Computed values

[r²SCAN+rVV10] non-crystalline (HfO2)0.611(Ta2O5)0.201(Al2O3)0.153(Sc2O3)0.035 (remark: a learned potential made the glass; this method failed its lab check; its conductivities tend to be low): Allen–Feldman κ at 100 K = 0.368 W/(m·K), Allen–Feldman κ at 150 K = 0.520 W/(m·K), Allen–Feldman κ at 200 K = 0.639 W/(m·K), Allen–Feldman κ at 250 K = 0.727 W/(m·K), Allen–Feldman κ at 400 K = 0.877 W/(m·K), Allen–Feldman κ at 500 K = 0.925 W/(m·K)
[r²SCAN+rVV10] amorphous Ta68Al32 oxide (remark: a learned potential made the glass; this method failed its lab check; its conductivities tend to be low): Allen–Feldman κ at 100 K = 0.358 W/(m·K), Allen–Feldman κ at 150 K = 0.490 W/(m·K), Allen–Feldman κ at 200 K = 0.588 W/(m·K), Allen–Feldman κ at 250 K = 0.660 W/(m·K), Allen–Feldman κ at 400 K = 0.789 W/(m·K), Allen–Feldman κ at 500 K = 0.833 W/(m·K)